DFT results

| compound | space group | theory | remark | result |
|---|---|---|---|---|
| CsGaSbH | P3m1 | PET-MAD-S 1.6 (machine-learned potential) | - | unit cell volume 112.6 Å³; number of atoms in the cell 4 |
| antifluorite disodium telluride | - | BLYP | - | conventional cell volume 407.6 Å³; number of formula units Z 4 |
| silver aluminum disulfide (AgAlS<sub>2</sub>) | Amm2 | r²SCAN | - | volume of the conventional unit cell (32 atoms) 676.4 Å³ |
| Pa2Ni2In | P4/mbm | r²SCAN | - | volume of the unit cell 194.8 Å³; number of atoms in the cell 10 |
| PdAg2S | Cmcm | GGA-PBEsol | - | volume of the unit cell 264.1 Å³; number of atoms in the cell 16; volume per atom 16.50 Å³ |
| Y<sub>2</sub>In<sub>2</sub>BN<sub>5</sub> | R-3m | PET-OMAD-S (machine-learned potential) | - | unit-cell volume (hexagonal axes) 352.1 Å³; number of formula units Z 3; volume per atom 11.74 Å³ |
| ScTaMgAs | Pmmn | GGA-PBEsol | - | volume of the unit cell (Z = 2) 161.3 Å³ |
| guyanaite (HCrO<sub>2</sub>) | Pmn2<sub>1</sub> | LDA | not the ground state | cell volume V (Z = 2) 59.09 Å³ |
| Sr2ZnO3 | P-3m1 | rigid-ion Morse (force field) | - | cell volume 84.52 Å³; number of atoms in the cell 6; volume per atom 14.09 Å³ |
| HfTiMn2Cu8Ga4 | I4/mmm | PET-OMat-S (machine-learned potential) | - | volume of the unit cell 440.2 Å³; number of atoms in the cell 32 |
| TaCoNiGa | F-43m | PET-OMat-S (machine-learned potential) | - | unit cell volume (Z = 4) 211.9 Å³ |
| Ca3Mo2O7 | Cmc21 | r²SCAN | - | cell volume V 603.8 Å³; number of atoms in the cell 48 |
| La<sub>6</sub>TeBr<sub>8</sub> | R-3 | r2SCAN+rVV10 | - | unit cell volume (hexagonal axes) 1456 Å³; number of atoms in the cell 45 |
| HfTaSe | P4/nmm | optB86b-vdW | - | volume of the conventional unit cell 118.1 Å³; number of formula units Z 2 |
| AgSn<sub>2</sub>Sb | P4/mmm | r²SCAN | - | conventional cell volume 105.8 Å³; number of atoms in the cell 4; volume per atom 26.45 Å³ |
| NaHg | I4/mmm | r²SCAN | - | unit cell volume (Z = 8) 403.4 Å³ |
| PdPt<sub>3</sub>Cu<sub>4</sub> | Im-3m | GGA-PBEsol | - | conventional cell volume 210.0 Å³; number of atoms in the cell 16; volume per atom 13.12 Å³ |
| SrRu<sub>2</sub>S<sub>4</sub>O<sub>2</sub> | C2 | r²SCAN | - | volume of the unit cell (18 atoms) 340.7 Å³ |
| Ag<sub>24</sub>(NO<sub>4</sub>)(PO<sub>4</sub>)<sub>7</sub> | I23 | r2SCANh | - | volume of the unit cell 1720 Å³; number of atoms in the cell 128 |
| famatinite-type InGa<sub>3</sub>N<sub>4</sub> | - | HSE | - | volume of the unit cell 196.6 Å³; number of formula units Z 2 |
| dibarium silicate (Ba<sub>2</sub>SiO<sub>4</sub>) | P2<sub>1</sub>/m | r²SCAN | - | cell volume (Z = 2) 247.4 Å³ |
| MgHfCu<sub>4</sub>Zn<sub>2</sub> | P4/mmm | r2SCAN+SOC | - | unit cell volume (8 atoms) 112.4 Å³; volume per atom 14.05 Å³ |
| VAlFe2 | F222 | MACE-MPA-0 (machine-learned potential) | - | conventional cell volume 193.5 Å³; number of formula units Z 4 |
| Fe<sub>6</sub>PtNi<sub>2</sub> | P-3m1 | EAM (force field) | - | volume of the unit cell (Z = 1) 105.8 Å³ |